Calculations on a (110)-oriented cubic ZnCdAc$_{2}$ surface in Fm$\bar{3}$m, #225 with RPBE yield an adsorption energy of H by RPBE of -0.31 eV, an adsorption energy of CO by RPBE of -0.62 eV and an adsorption energy of H less that of CO by RPBE of 0.31 eV. With RPBE, we obtain for a (10$\bar{1}$1)-oriented epsilon-TiO surface an adsorption energy of H by RPBE of -0.74 eV. Calculations on a (111)-oriented L12 AlPt$_{3}$ surface with RPBE yield an adsorption energy of H by RPBE of -0.51 eV, an adsorption energy of OH by RPBE of 0.12 eV and an adsorption energy of H less that of OH by RPBE of -0.63 eV.